compound  symmetry  case  theory  remark  result
Nb5Ba2O9  No. 123  (001)-oriented surface  RPBE  on the BaO side of (001), N next to Ba, H to Ba and O  activation barrier Ea for dissociating gaseous NH3 on the surface, calculated with the RPBE functional 0.19 eV; ΔE‡(NH3* dissociation, RPBE) 0.68 eV; ETS for NH3 dissociation in RPBE 0.19 eV
a-Zr–Ti–Hf–O (22.3 at.% Zr, 7 at.% Ti, 4 at.% Hf and 66.7 at.% O)  -  -  r2SCAN+rVV10  a learned potential made the glass  density 5.664 g/cm3; Young modulus 138.938 GPa; mean cation coordination number 6.375; mean bond length 2.095 Å; formation energy E_f -3.593 eV atom⁻¹
infinite-layer CuCaO2  -  -  r²SCAN  -  mean onsite force constant of the calcium atoms 114 N/m; mean onsite force constant of the copper atoms 240 N/m; mean onsite force constant of the oxygen atoms 148 N/m
WN2  P6422  -  AFQMC on cohesion (with the RPA's size correction)  -  E_coh (AFQMC) 6.22 eV atom⁻¹; relative correlation contribution to the cohesive energy 59 %